Calculations on Sr4Sn4AsP3 in Cm with MACE-MPA-0 (machine-learned potential) yield a unit-cell volume (24 atoms) of 695.4 Å³.